Calculated properties

When Ca4AgAuN2 (Amm2) (1 + 1 superlattice) is calculated with SG4, the formation energy is -0.65 eV/atom.
When ScTi2InC (P4/mmm) is calculated with WC, the formation energy is -0.65 eV/atom.